DFT results

According to r2SCAN+SOC, LiHg2Cl5 (space group P1) has a r2SCAN Eg w/ SOC of 2.83 eV. According to r2SCAN+SOC, monoclinic Y₂NBrCl₂ (space group C2/m, no. 12) has a r2SCAN Eg w/ SOC of 2.28 eV. At the r2SCAN+SOC level, monoclinic ScAs₃O₉ (space group Cc, no. 9) shows a r2SCAN Eg w/ SOC of 4.15 eV. At the r2SCAN+SOC level, triclinic OsCdAc₂O₈ (space group P1̄, no. 2) shows a r2SCAN Eg w/ SOC of 1.12 eV.